First-principles data

With r²SCAN+rVV10, we obtain for a tetragonal CaO₂ (001)/orthorhombic Cd₂GeAs₄ (001) stack a W_sep of 0.820 J/m², a minimum atom–atom distance between film and substrate of 1.70 Å and an interface dipole of -0.180 eV.
Calculations on Pnma SrNbO3(100) on Im-3m W(100), fit 3 with r²SCAN+rVV10 yield a W_sep of 3.58 J/m², a minimum atom–atom distance between film and substrate of 2.00 Å and a work function of SrNbO₃ minus that of W of -2.11 eV.
Calculations on a cementite-type Cr₃C (010)/cubic PbSe (111) stack with r²SCAN+rVV10 (remark: this method failed a lab check: work of separation) yield a W_sep of 2.80 J/m².
With r²SCAN+rVV10, we obtain for a fcc Au (111)/trigonal Ho₂O₂Se (0001) stack (remark: this method failed a lab check: work of separation) a W_sep of 0.82 J/m².